Computed values

r2SCAN gives BaEr2NiO5 (space group Immm) a T<sub>MF</sub> (4f moments excluded) of 278 K, a Weiss constant θ without 4f-electron moments of -263 K, a magnon bandwidth W of 79 meV and a maximum spin-wave velocity of 45 km/s.